crystal  space group  method  enthalpy of formation [eV atom⁻¹]
AgTi3Te6  R-3  r2SCAN+rVV10  -0.71